Simulation summary

crystal & symmetry & case & functional & remark & result \\
\hline
double perovskite RuLuBa$_2$O$_6$ & - & started as Fm-3m & PBEsol+DMFT & - & largest lasting magnetic moment of any d shell in the paramagnetic regime 2.349 Bohr magnetons; largest equal-time local magnetic moment of any d shell 2.665 Bohr magnetons \\
Pt$_3$NiLa$_2$Si$_4$ & P$\bar{4}$m2 & - & PBEsol + spin-orbit coupling & - & unscreened plasma energy ħω_pl 3.9 eV; RMS Fermi speed 0.41 ×10⁶ m/s; N(E$_F$) for both spins 0.62 per eV per atom; electron–phonon coupling constant λ 0.72; transport e-ph coupling strength (λ$_{tr}$) 0.78; energy below which phonons contribute 50% of the transport coupling constant λ$_{tr}$ 11 meV \\
BiLuCa$_2$O$_6$ & P2$_1$/c & - & DFT-r2SCAN & - & V$_{zz}$ at the Ca nucleus -2.91 ×10²¹ V/m²; η of the EFG at Ca 0.53; Ca quadrupolar coupling constant C$_Q$ (absolute value) 2.87 MHz; highest NQR transition frequency for Ca 0.598 MHz; V$_{zz}$ at the Lu nucleus 6.59 ×10²¹ V/m²; η of the EFG at Lu 0.56 \\
CoCrN2 & R3m & - & DFT-r2SCAN & - & Co-3d N(E$_F$) per eV per Co atom 0.67; Cr-3d N(E$_F$) per eV per Cr atom 0.50; N-2p N(E$_F$) per eV per N atom 0.23 \\
InMo$_2$Ti$_3$ & P4/mmm & - & DFT-r2SCAN & - & wavelength of the dip in R(λ) 410 nm; dip reflectivity R$_{dip}$ 50 % \\
Sn0.939Si0.061Se2 & P-3m1 & random alloy & r2SCAN+rVV10 & - & formation enthalpy -0.43 eV atom⁻¹ \\
AuCo$_2$Nb$_2$ & P4/mbm & - & DFT-r2SCAN & - & Nb-4d N(E$_F$) per eV per Nb atom 0.73; Co-3d N(E$_F$) per eV per Co atom 0.47; Au-5d N(E$_F$) per eV per Au atom 0.18 \\
VHCl4 & C2/c & - & r2SCAN+U+rVV10 & - & H quadrupolar coupling constant C$_Q$ (absolute value) 0.037 MHz; highest NQR transition frequency for H 0.028 MHz \\
NaSi & C2/c & point defect P$_{\mathrm{Si}}$, site 8f at 0.06 0.2 0.69 & r2SCAN with HSE06 band edges & - & (+/0) donor level above the valence band 1.07 eV; (+/0) donor level below the conduction band 0.60 eV \\
MgSrSbI & R$\bar{3}$m & - & r2SCAN+rVV10 & - & calculated band-gap energy 1.80 eV \\
Ti6FeSb2 & P-62m & - & DFT-r2SCAN & - & resistivity–mean free path product along the worst axis 45.7 ×10⁻¹⁶ Ω m²; transport spin polarisation 18 % \\
InCo$_2$Dy & Pmma & - & DFT-r2SCAN & - & Dy 5d orbital occupancy per atom 2.3; centroid of the occupied Dy 5d PDOS (E$_F$ = 0) -2.50 eV; Co 3d orbital occupancy per atom 7.7; centroid of the occupied Co 3d PDOS (E$_F$ = 0) -2.75 eV; In 5s orbital occupancy per atom 1.2; centroid of the occupied In 5s PDOS (E$_F$ = 0) -6.21 eV \\
LiCeO2 & P21/c & - & r2SCAN+U & - & shear modulus 54.8 GPa; modulus of elasticity in tension 141 GPa; Poisson's coefficient ν 0.29; crystal density 5.85 g/cm^3; incompressibility K 106 GPa; Ranganathan–Ostoja-Starzewski anisotropy index 0.62 \\
Pt$_2$NiMg$_4$ & R$\bar{3}$m & - & DFT-r2SCAN & - & ε$_2$^inter(0.5 eV) 74; ε$_2$^inter(0.75 eV) 69; ε$_2$^inter(1 eV) 38; ε$_2$^inter(1.25 eV) 28; ε$_2$^inter(1.5 eV) 25; ε$_2$^inter(2 eV) 12 \\
NbSr$_2$N$_3$ & C2/c & - & DFT-r2SCAN & - & average self-force constant of Sr 100 N/m; average self-force constant of Nb 597 N/m; average self-force constant of N 201 N/m \\
ordered Ta$_{0.5}$Nb$_{2.5}$Se$_4$ & Pm & - & DFT-r2SCAN & - & shear modulus 46 GPa; modulus of elasticity in tension 115 GPa \\
Ta2MoVS8 & Pmm2 & - & r2SCAN+D3(BJ) & - & softest optical mode frequency at q = 0 (negative if unstable) 24.89 cm⁻¹ \\
Bi4Te5S & Cm & holes & r2SCAN + spin-orbit coupling & The undoped crystal's own electrons and holes change the coefficient by 10 μV/K or more up to 10¹⁹ per cm³ at 300 K, up to 10²⁰ at 600 K and up to 10²⁰ at 900 K, and the second set's often at heavier doping and lower temperature too. Those values, of which some even have their sign reversed, hang on the gap, and on giving electrons and holes the same relaxation time. r2SCAN usually makes a gap too narrow. HSE06 gives these bands a gap of 0.04 eV & thermoelectric power at 900 K and a carrier density of 1e+18 cm⁻³ -6 uV/K; thermoelectric power at 900 K and a carrier density of 1e+19 cm⁻³ 9 uV/K; thermoelectric power at 900 K and a carrier density of 1e+20 cm⁻³ 121 uV/K; thermoelectric power at 900 K and a carrier density of 1e+21 cm⁻³ 99 uV/K \\
D022-Ga$_3$Ti & I4/mmm & - & DFT-r2SCAN & metallic, and in good metals electrons carry most of the heat & Wiedemann–Franz electronic thermal conductivity at 300 K 61 W/mK; bulk/shear modulus ratio 1.35; longitudinal sound velocity 5.71 km s⁻¹; transverse sound velocity 3.49 km s⁻¹; average sound velocity 3.85 km s⁻¹; characteristic Debye temperature Θ 461 K; κ$_{min}$ 1.1 W/mK \\
Tm2Te5O13 & P-1 & - & r2SCAN+rVV10 & - & monolayer thickness t (top to bottom atomic plane) 10.71 Å; stacking period per layer in the parent crystal 10.40 Å; shortest interlayer contact distance d$_{min}$ 2.68 Å \\
YAgSe2 & P212121 & holes & r2SCAN + spin-orbit coupling & - & thermoelectric power at 900 K and a carrier density of 1e+18 cm⁻³ 588 uV/K; thermoelectric power at 900 K and a carrier density of 1e+19 cm⁻³ 391 uV/K; thermoelectric power at 900 K and a carrier density of 1e+20 cm⁻³ 208 uV/K; thermoelectric power at 900 K and a carrier density of 1e+21 cm⁻³ 101 uV/K \\
SmAu3Al7 & R-3c & - & DFT-r2SCAN & - & real part of the relative permittivity at 633 nm 6.5; imaginary part of the dielectric function at 633 nm 32 \\
Zn$_2$Rh$_4$TiMg & P4/mmm & - & DFT-r2SCAN & metallic, and in good metals electrons carry most of the heat & Wiedemann–Franz electronic thermal conductivity at 300 K 80 W/mK; bulk/shear modulus ratio 2.23; longitudinal sound velocity 5.62 km s⁻¹; transverse sound velocity 2.97 km s⁻¹; average sound velocity 3.32 km s⁻¹; characteristic Debye temperature Θ 412 K; κ$_{min}$ 1.1 W/mK \\
ordered Sb$_2$Se$_{1.5}$S$_{1.5}$ & P2$_1$/m & - & r2SCAN+rVV10 & - & elastic stiffness constant C$_{11}$ 43.5 GPa; elastic stiffness constant C$_{12}$ 24.4 GPa; elastic stiffness constant C$_{13}$ 14.3 GPa; elastic stiffness constant C$_{22}$ 88.7 GPa; elastic stiffness constant C$_{23}$ 15.4 GPa; elastic stiffness constant C$_{33}$ 30.5 GPa \\
TlMgF3 & Pm-3m & - & DFT-HSE06 & - & calculated minimum vertical gap between the valence and conduction bands 5.37 eV; calculated E$_{gap}$ with SO coupling 5.02 eV; calculated smallest direct gap including spin–orbit coupling (SOC) 5.16 eV \\
SrV2O6 & C2/m & (010) surface, 3.6 Å film & DFT-HSE06 & doubtful: it includes the strain energy of another functional's geometry & surface energy γ 0.45 J m-2 \\
Ba6NSe2I3 & C2/m & - & r2SCAN+rVV10 & - & DOS at E$_F$ 0.45 per eV per atom \\
SrS3 & Aea2 & - & r2SCAN+rVV10 & - & effective hole mass parallel to a 0.66 m_0; m$_h$* (∥ b) 0.71 m_0; c-axis hole effective mass 0.95 m_0 \\
Sn$_6$Fe$_6$Lu & P6/mmm & - & DFT-r2SCAN & - & Lu 5d orbital occupancy per atom 2.6; centroid of the occupied Lu 5d PDOS (E$_F$ = 0) -3.10 eV; Lu 4f orbital occupancy per atom 14; centroid of the occupied Lu 4f PDOS (E$_F$ = 0) -5.40 eV; Fe 3d orbital occupancy per atom 6.8; centroid of the occupied Fe 3d PDOS (E$_F$ = 0) -2.92 eV \\
Ag$_2$YSi$_2$ & I4/mmm & Ga in dilute solid solution & DFT-r2SCAN & it replaces Si & ΔH$_{sol}$ at saturation 0.07 eV; ΔV 2.4 Å³ per solute atom \\
ordered SnTe$_{0.25}$S$_{1.75}$ & - & neutral point defect v$_{\mathrm{S}}$ (site 3 of 3) in a sheet, 36-atom cell & AM05 & doubtful & work function 5.00 eV \\
PbScIn$_9$HfB$_{12}$O$_{36}$ & P3 & - & DFT-r2SCAN & - & high-frequency dielectric constant ε$_∞$ (r2SCAN) 3.50 \\